DFT-r2SCAN predicts that TmIr3B2 in P6/mmm has an electrons per atom (filled shells, Tm 5d) of 2.1, a band centre from the Fermi level (filled shells, Tm 5d) of -3.37 eV, an electrons per atom (filled shells, Ir 5d) of 7.8, a band centre from the Fermi level (filled shells, Ir 5d) of -3.80 eV, an electrons per atom (filled shells, B 2p) of 2.5 and a band centre from the Fermi level (filled shells, B 2p) of -5.19 eV.